DFT results

According to r2SCAN+rVV10, Bi2Sb4S4Te5 (Cm) has a cell volume (Z = 2) of 899.7 Å³ and a volume per atom of 29.99 Å³.
At the DFT-HSE06 level, Ti2K2O5 (C2/m) shows a cell volume V (18 atoms) of 281.7 Å³ and a volume per atom of 15.65 Å³.
According to rSCAN, Sc2Si3 (Imm2) has a volume of the conventional unit cell of 181.3 Å³ and a number of atoms in the cell of 10.
At the DFT-r2SCAN level, GaPtSi2 (R-3m) shows a volume of the unit cell (hexagonal axes) of 1710 Å³ and a number of formula units Z of 24.
According to MACE-MPA-0 (machine-learned potential), BaMgZnBi2 (Cmc21) has a conventional cell volume (Z = 4) of 635.4 Å³ and a volume per atom of 31.77 Å³.
At the PET-OMAD-S (machine-learned potential) level, ZnTiHfN (Cmcm) shows a volume of the conventional unit cell of 214.0 Å³ and a number of formula units Z of 4.
According to optPBE-vdW, AuSCl (P-1) has a unit cell volume of 152.0 Å³ and a number of formula units Z of 2.
At the DFT-r2SCAN level, Co2NaS2 (P-3m1) shows a volume of the conventional unit cell (5 atoms) of 83.90 Å³.